First-principles data

Cr12O17 in C2 / r2SCAN+U / net moment per formula unit 0.00 μB
Pd2CuZn2Al in P212121 / r²SCAN / total spin moment per formula unit 0.00 μB
Zr3FeRh2 in P4/mmm / r²SCAN / net magnetic moment per formula unit 1.21 μB
Mo₃CdCuNa₃O₁₂ in Ia-3 / r²SCAN / total spin moment 0.00 μB per formula unit
Pt₄Co in I4/mmm / r²SCAN / net moment 3.37 μB/formula unit
Ba3SrGa2Sb2O12 in P63mc / r²SCAN / net magnetic moment 0.00 μB/formula unit
AlCoLa₄ in F-43m / r²SCAN / magnetic moment per formula unit 0.69 μB
c-BN / GGA-PBE / magnetic moment per formula unit 0.00 μB
Au₃Ir₁₀Ni₅ in P4/mmm / r²SCAN (remark: the magnetic order is undecided) / total spin moment 0.00 μB per formula unit
BaSiTe3 in P-1 / r2SCAN+rVV10 / magnetic moment 0.00 μB per formula unit
MnCrAs in P4/nmm / r²SCAN / net magnetic moment per formula unit 0.00 μB
WLuN₃ in Pna2₁ / r2SCAN+rVV10 / total magnetic moment 0.00 μB per formula unit